Calculated properties

Compound	Space group	Functional	Real part of the dielectric constant at a wavelength of 633 nm	Imaginary relative permittivity (2nk) at 633 nm
Sr₂Al₇Ge	P4mm, tetragonal	r²SCAN	6.0	29
Ba₃Pd₂Zn₃	Cmcm, orthorhombic	r²SCAN	-6.3	12
Ba₂Au₂Bi	Immm, orthorhombic	r2SCAN+rVV10	3.8	14
Y₂ScMgC	P4/mmm, tetragonal	r²SCAN	6.6	15
Hf₃Zr₄TiN₈	R-3m, rhombohedral	r²SCAN	-14	3.3
V₃Mn₃Si₂	R32, rhombohedral	r²SCAN	7.1	32
La₃Mg	I4/mmm, tetragonal	r²SCAN	-17	22
YbCu4Cd	F-43m	r²SCAN	-4.0	18
Nb₆RhIr	Pm-3, cubic	r²SCAN	-5.2	37
ScMnFeSi₂	I-4m2, tetragonal	r²SCAN	-0.22	18
Zr₂AgAl	Pmmm, orthorhombic	r²SCAN	-3.2	16
Y₅Rh₂Ag	I4/mcm, tetragonal	r²SCAN	-3.9	16
MgTiIr₂	P4/mmm, tetragonal	r²SCAN	9.1	30
SrTeSe₂	Pm, monoclinic	r2SCAN+rVV10	-0.66	4.3
Ca₂IrPtZn	Imm2, orthorhombic	r²SCAN	-0.11	14
Zr₄InC₂P	P-6m2, hexagonal	r²SCAN	6.6	17